Crystal  Symmetry  Method  Calculated band-gap energy [eV]
Hf2Be17  P63/mmc  r2SCAN meta-GGA  0.0